Computed values

| crystal | symmetry | case | method | remark | result |
|---|---|---|---|---|---|
| NaIn2 | P6_3/mmc | - | PET-MAD-S 1.6 (machine-learned potential) | without LO-TO splitting | highest zone-center phonon frequency 168 cm⁻¹ |
| Tm2TeO6 | P321 | - | r²SCAN+rVV10 | - | formation energy -2.91 eV per atom |
| hexagonal PtSn | - | - | LDA | - | density of states within about 0.2 eV of the Fermi level 0.372 states/eV per atom; mean Fermi velocity 9.538 10⁵ m/s |
| crystal of WSe2 grown at anion share 0.55 and a temperature of 1100 °C, with niobium doping of 10^19 per cm³ | - | - | VASP (PBEsol with hybrid band edges) | - | log10 of the holes per cm³ 18.17; log10 of the solubility per cm³ 20.86; supersaturation -1.08 eV |
| sodium telluride (Na2Te) | Fm-3m | -1% strain applied along the [001] axis | PBEsol | - | shear modulus (Hill average) 11.36 GPa; Young's modulus (Hill average) 28.78 GPa; energy relative to the unstrained cell 0.263 meV/atom; uniaxial stress, positive in tension -0.266 GPa; Poisson's ratio (Hill average) 0.266 |
| NaSrTiRuO6 | I-4 | - | r²SCAN+rVV10 | - | largest atomic moment 1.42 μB; magnetisation 0.00 T; lead of parallel spins over the best other order -134 meV per magnetic atom |
| ThOs | Pm-3m | - | r²SCAN+rVV10 | - | net magnetic moment 0.00 μB per atom |
| SnGeS2Se2 | Pm | atomically thin sheet, thickness of 3 layers | PET-OMat-S+D3(BJ) (machine-learned potential) | - | cleavage energy 0.37 J/m² |